First-principles data

- hexagonal CoFe₅ (No. 189): DFT (PBEsol) unit cell volume 58.90 Å³, number of atoms in the cell 6
- tetragonal Be₄SiC₃ (No. 115): DFT (r2SCAN) conventional cell volume 244.2 Å³, number of formula units Z 4